Simulation summary

1. YSc₂PtAu₂In₃ (Amm2): r²SCAN (remark: metallic, and in good metals electrons carry most of the heat) ratio of bulk to shear moduli (K/G) 2.44, longitudinal sound velocity 4.06 km s⁻¹, transverse sound velocity 2.09 km s⁻¹, Debye velocity 2.34 km s⁻¹, Θ_D 253 K, amorphous limit of the lattice thermal conductivity 0.60 W/mK
2. Ga₂Te₃ (gallium sesquitelluride) (Cc): r2SCAN+rVV10 ratio of bulk to shear moduli (K/G) 1.56, longitudinal sound velocity 3.21 km s⁻¹, transverse sound velocity 1.89 km s⁻¹, Debye velocity 2.09 km s⁻¹, Θ_D 198 K, amorphous limit of the lattice thermal conductivity 0.39 W/mK [experiment: Ga2Te3 (zinc-blende, F-43m): Debye temperature 245 K (polycrystal, from elastic constants, sound velocities)]
3. Sc₅CoNi₄ (P4/mmm): r²SCAN (remark: metallic, and in good metals electrons carry most of the heat) ratio of bulk to shear moduli (K/G) 2.18, longitudinal sound velocity 5.72 km s⁻¹, transverse sound velocity 3.05 km s⁻¹, Debye velocity 3.41 km s⁻¹, Θ_D 407 K, amorphous limit of the lattice thermal conductivity 1.1 W/mK
4. La₂InGa₄Al₃ (P-4m2): r²SCAN (remark: metallic, and in good metals electrons carry most of the heat) ratio of bulk to shear moduli (K/G) 2.73, longitudinal sound velocity 4.21 km s⁻¹, transverse sound velocity 2.09 km s⁻¹, Debye velocity 2.35 km s⁻¹, Θ_D 251 K, amorphous limit of the lattice thermal conductivity 0.60 W/mK
5. Li₃TiF₆ (lithium hexafluorotitanate(III)) (C2/c): r2SCAN+U ratio of bulk to shear moduli (K/G) 1.83, longitudinal sound velocity 5.60 km s⁻¹, transverse sound velocity 3.15 km s⁻¹, Debye velocity 3.50 km s⁻¹, Θ_D 478 K, amorphous limit of the lattice thermal conductivity 1.4 W/mK
6. ZnC₈O₄F₄·4H₂O (P-1): r2SCAN+rVV10 ratio of bulk to shear moduli (K/G) 1.94, longitudinal sound velocity 4.65 km s⁻¹, transverse sound velocity 2.57 km s⁻¹, Debye velocity 2.87 km s⁻¹, Θ_D 407 K, amorphous limit of the lattice thermal conductivity 1.2 W/mK
7. CaLaSn₆ (P4/mmm): r²SCAN (remark: metallic, and in good metals electrons carry most of the heat) ratio of bulk to shear moduli (K/G) 2.09, longitudinal sound velocity 3.61 km s⁻¹, transverse sound velocity 1.95 km s⁻¹, Debye velocity 2.17 km s⁻¹, Θ_D 215 K, amorphous limit of the lattice thermal conductivity 0.46 W/mK
8. Zr6CoZn (I4/mmm): r²SCAN (remark: metallic, and in good metals electrons carry most of the heat) ratio of bulk to shear moduli (K/G) 2.32, longitudinal sound velocity 4.87 km s⁻¹, transverse sound velocity 2.55 km s⁻¹, Debye velocity 2.85 km s⁻¹, Θ_D 310 K, amorphous limit of the lattice thermal conductivity 0.74 W/mK
9. BaMgGaAl₂ (Imm2): r²SCAN (remark: metallic, and in good metals electrons carry most of the heat) ratio of bulk to shear moduli (K/G) 1.27, longitudinal sound velocity 5.09 km s⁻¹, transverse sound velocity 3.15 km s⁻¹, Debye velocity 3.48 km s⁻¹, Θ_D 357 K, amorphous limit of the lattice thermal conductivity 0.75 W/mK
10. BaMg₂AuGe (I4mm): r²SCAN (remark: metallic, and in good metals electrons carry most of the heat) ratio of bulk to shear moduli (K/G) 1.78, longitudinal sound velocity 3.85 km s⁻¹, transverse sound velocity 2.18 km s⁻¹, Debye velocity 2.43 km s⁻¹, Θ_D 248 K, amorphous limit of the lattice thermal conductivity 0.54 W/mK
11. La₆BiSb₂Se₃ (C2/m): r2SCAN+rVV10 (remark: metallic, and in good metals electrons carry most of the heat) ratio of bulk to shear moduli (K/G) 1.81, longitudinal sound velocity 4.10 km s⁻¹, transverse sound velocity 2.31 km s⁻¹, Debye velocity 2.57 km s⁻¹, Θ_D 242 K, amorphous limit of the lattice thermal conductivity 0.48 W/mK
12. ErNi₃Al₉ (R32): r²SCAN (remark: metallic, and in good metals electrons carry most of the heat) ratio of bulk to shear moduli (K/G) 1.33, longitudinal sound velocity 6.98 km s⁻¹, transverse sound velocity 4.28 km s⁻¹, Debye velocity 4.72 km s⁻¹, Θ_D 560 K, amorphous limit of the lattice thermal conductivity 1.4 W/mK
13. NbMnAu₂ (P4/mmm): r²SCAN (remark: metallic, and in good metals electrons carry most of the heat) ratio of bulk to shear moduli (K/G) 2.70, longitudinal sound velocity 4.11 km s⁻¹, transverse sound velocity 2.05 km s⁻¹, Debye velocity 2.30 km s⁻¹, Θ_D 267 K, amorphous limit of the lattice thermal conductivity 0.70 W/mK
14. Cr₅B₂P (I4/mcm): r²SCAN (remark: metallic, and in good metals electrons carry most of the heat) ratio of bulk to shear moduli (K/G) 1.11, longitudinal sound velocity 7.84 km s⁻¹, transverse sound velocity 5.02 km s⁻¹, Debye velocity 5.51 km s⁻¹, Θ_D 761 K, amorphous limit of the lattice thermal conductivity 2.1 W/mK
15. Ti₃Mo₁₃ (Amm2): r²SCAN (remark: metallic, and in good metals electrons carry most of the heat) ratio of bulk to shear moduli (K/G) 2.30, longitudinal sound velocity 6.39 km s⁻¹, transverse sound velocity 3.35 km s⁻¹, Debye velocity 3.75 km s⁻¹, Θ_D 447 K, amorphous limit of the lattice thermal conductivity 1.2 W/mK
16. Cu₂CdSiTe₂S₂ (Fmm2): r²SCAN ratio of bulk to shear moduli (K/G) 2.49, longitudinal sound velocity 4.28 km s⁻¹, transverse sound velocity 2.19 km s⁻¹, Debye velocity 2.45 km s⁻¹, Θ_D 256 K, amorphous limit of the lattice thermal conductivity 0.59 W/mK
17. Nb₄GaC₂S (P-6m2): r²SCAN (remark: metallic, and in good metals electrons carry most of the heat) ratio of bulk to shear moduli (K/G) 1.74, longitudinal sound velocity 6.80 km s⁻¹, transverse sound velocity 3.88 km s⁻¹, Debye velocity 4.31 km s⁻¹, Θ_D 531 K, amorphous limit of the lattice thermal conductivity 1.4 W/mK